Calculated properties

crystal  symmetry  method  electronic DOS at the Fermi energy [per eV per atom]
monoclinic WTa10  No. 12  r2SCAN  1.10
monoclinic InZn2La8  No. 12  r2SCAN  1.01
orthorhombic IrMo3Nb4  No. 47  r2SCAN  0.66
tetragonal ordered TiIn0.75Ga0.25  No. 123  r2SCAN  0.53
tetragonal Ir5FeMg2B2  No. 127  r2SCAN  0.27
monoclinic PtRh2Ru3  No. 12  r2SCAN  1.06
rhombohedral Au17Sr2  No. 166  r2SCAN  0.21
tetragonal Sn4Au  No. 88  r2SCAN  0.46
tetragonal Sn2AgLa5  No. 139  r2SCAN  1.02
rhombohedral Cu3PtMg2  No. 166  r2SCAN  0.26
hexagonal Nd5Sb3  No. 193  r2SCAN+rVV10  0.84
orthorhombic CoZrMg  No. 63  r2SCAN  0.62
YPd2Sb2  P4/nmm  r2SCAN  0.56
Ta5VIr2  P-4m2  r2SCAN  0.37
PdPtZn  Cm  r2SCAN  0.47
tetragonal AlAuPt2  No. 123  r2SCAN  0.24
cubic Sn7Fe8La21C12  No. 225  r2SCAN  0.36
monoclinic In14Ca13  No. 12  r2SCAN  0.46
orthorhombic In4AuIrY2  No. 38  r2SCAN  0.35
tetragonal W5Nb2Ta  No. 139  r2SCAN  0.42
tetragonal InZn8Ni4  No. 139  r2SCAN  0.42
orthorhombic PtNi  No. 35  r2SCAN  0.95
monoclinic ordered Na1.5Li0.5USe3  No. 12  r2SCAN+rVV10  0.19
cubic SnIrNiZr  No. 216  r2SCAN  0.72
tetragonal Bi2Ba7AsO2  No. 139  r2SCAN+rVV10  0.38
La2IrPd3Si4  P-4m2  r2SCAN  0.51
rhombohedral Rh3Ca2Li  No. 166  r2SCAN  0.61
orthorhombic Mn2As  No. 62  r2SCAN  0.31
tetragonal GaFeTi2  No. 123  r2SCAN  0.46
triclinic Al3AgMg  No. 2  r2SCAN  0.32
orthorhombic Zn7Cu5La  No. 44  r2SCAN  0.48
orthorhombic Zn3Sr3Ge2  No. 63  r2SCAN  0.38